{"compound": "Ta₃Ga", "space_group": "Cmcm, #63", "method": "r²SCAN", "reflectivity at 450 nm [%]": 50, "reflectivity at 550 nm [%]": 54, "reflectivity at 633 nm [%]": 58, "reflectivity at 650 nm [%]": 59}
{"compound": "TaNiSe₅", "space_group": "Cmcm, #63", "method": "r²SCAN+rVV10", "reflectivity at 450 nm [%]": 36, "reflectivity at 550 nm [%]": 48, "reflectivity at 633 nm [%]": 49, "reflectivity at 650 nm [%]": 48}
{"compound": "Sr₆Ag₅Ga", "space_group": "Immm, #71", "method": "r²SCAN", "reflectivity at 450 nm [%]": 50, "reflectivity at 550 nm [%]": 40, "reflectivity at 633 nm [%]": 41, "reflectivity at 650 nm [%]": 43}
{"compound": "Ca2Cu2In", "space_group": "C2/c", "method": "r²SCAN", "reflectivity at 450 nm [%]": 61, "reflectivity at 550 nm [%]": 66, "reflectivity at 633 nm [%]": 68, "reflectivity at 650 nm [%]": 69}
{"compound": "AuZn₂", "space_group": "Cmcm, #63", "method": "r²SCAN", "reflectivity at 450 nm [%]": 71, "reflectivity at 550 nm [%]": 74, "reflectivity at 633 nm [%]": 76, "reflectivity at 650 nm [%]": 76}
{"compound": "SrNi₂Ge₂", "space_group": "P4/nmm, #129", "method": "r²SCAN", "reflectivity at 450 nm [%]": 37, "reflectivity at 550 nm [%]": 54, "reflectivity at 633 nm [%]": 61, "reflectivity at 650 nm [%]": 62}
{"compound": "Ca₂Pt₄Ga₃", "space_group": "Cmce, #64", "method": "r²SCAN", "reflectivity at 450 nm [%]": 47, "reflectivity at 550 nm [%]": 56, "reflectivity at 633 nm [%]": 60, "reflectivity at 650 nm [%]": 61}
{"compound": "La₂Ir₂Zn₃", "space_group": "C2/m, #12", "method": "r²SCAN", "reflectivity at 450 nm [%]": 48, "reflectivity at 550 nm [%]": 50, "reflectivity at 633 nm [%]": 51, "reflectivity at 650 nm [%]": 51}
{"compound": "Mg₂IrPd", "space_group": "P4/mmm, #123", "method": "r²SCAN", "reflectivity at 450 nm [%]": 52, "reflectivity at 550 nm [%]": 64, "reflectivity at 633 nm [%]": 67, "reflectivity at 650 nm [%]": 65}
{"compound": "Hf₂Pd₉Zn", "space_group": "P4/mmm, #123", "method": "r²SCAN", "reflectivity at 450 nm [%]": 62, "reflectivity at 550 nm [%]": 59, "reflectivity at 633 nm [%]": 57, "reflectivity at 650 nm [%]": 56}
{"compound": "CuNbS₃", "space_group": "Cmcm, #63", "method": "r²SCAN", "reflectivity at 450 nm [%]": 45, "reflectivity at 550 nm [%]": 44, "reflectivity at 633 nm [%]": 43, "reflectivity at 650 nm [%]": 42}
{"compound": "CaYMgAg", "space_group": "P4mm, #99", "method": "r²SCAN", "reflectivity at 450 nm [%]": 49, "reflectivity at 550 nm [%]": 48, "reflectivity at 633 nm [%]": 53, "reflectivity at 650 nm [%]": 55}
{"compound": "Cu2Al", "space_group": "I4/mmm", "method": "r²SCAN", "reflectivity at 450 nm [%]": 49, "reflectivity at 550 nm [%]": 45, "reflectivity at 633 nm [%]": 68, "reflectivity at 650 nm [%]": 69}
{"compound": "Pd₁₂Sn₃Ge", "space_group": "P4/mmm, #123", "method": "r²SCAN", "reflectivity at 450 nm [%]": 64, "reflectivity at 550 nm [%]": 68, "reflectivity at 633 nm [%]": 69, "reflectivity at 650 nm [%]": 68}
{"compound": "Ca₃Sn₂N₂", "space_group": "I4/mmm, #139", "method": "r²SCAN", "reflectivity at 450 nm [%]": 37, "reflectivity at 550 nm [%]": 31, "reflectivity at 633 nm [%]": 40, "reflectivity at 650 nm [%]": 43}
{"compound": "SrNiGa₂", "space_group": "Cmcm, #63", "method": "r²SCAN", "reflectivity at 450 nm [%]": 39, "reflectivity at 550 nm [%]": 41, "reflectivity at 633 nm [%]": 53, "reflectivity at 650 nm [%]": 55}
{"compound": "Sn₄TeSe₃", "space_group": "Pm, #6", "method": "r²SCAN+rVV10", "reflectivity at 450 nm [%]": 62, "reflectivity at 550 nm [%]": 65, "reflectivity at 633 nm [%]": 64, "reflectivity at 650 nm [%]": 63}
{"compound": "ScMgPd₂Ga₂", "space_group": "P-3m1, #164", "method": "r²SCAN", "reflectivity at 450 nm [%]": 44, "reflectivity at 550 nm [%]": 44, "reflectivity at 633 nm [%]": 65, "reflectivity at 650 nm [%]": 67}
{"compound": "MnIn₂SbO₈", "space_group": "Cmmm, #65", "method": "r²SCAN+U", "reflectivity at 450 nm [%]": 18, "reflectivity at 550 nm [%]": 18, "reflectivity at 633 nm [%]": 16, "reflectivity at 650 nm [%]": 15}
{"compound": "La₂Cu₃Si₃", "space_group": "Amm2, #38", "method": "r²SCAN", "reflectivity at 450 nm [%]": 45, "reflectivity at 550 nm [%]": 46, "reflectivity at 633 nm [%]": 46, "reflectivity at 650 nm [%]": 46}
{"compound": "Sc₂MgPd₄In", "space_group": "P4/mmm, #123", "method": "r²SCAN", "reflectivity at 450 nm [%]": 35, "reflectivity at 550 nm [%]": 42, "reflectivity at 633 nm [%]": 43, "reflectivity at 650 nm [%]": 47}
{"compound": "YAuSi₂", "space_group": "P2₁/m, #11", "method": "r²SCAN", "reflectivity at 450 nm [%]": 52, "reflectivity at 550 nm [%]": 55, "reflectivity at 633 nm [%]": 56, "reflectivity at 650 nm [%]": 56}
{"compound": "La₃Mg₂Al₇", "space_group": "R-3m, #166", "method": "r²SCAN", "reflectivity at 450 nm [%]": 62, "reflectivity at 550 nm [%]": 65, "reflectivity at 633 nm [%]": 62, "reflectivity at 650 nm [%]": 62}
{"compound": "V₂Si", "space_group": "Pnma, #62", "method": "r²SCAN", "reflectivity at 450 nm [%]": 54, "reflectivity at 550 nm [%]": 55, "reflectivity at 633 nm [%]": 56, "reflectivity at 650 nm [%]": 56}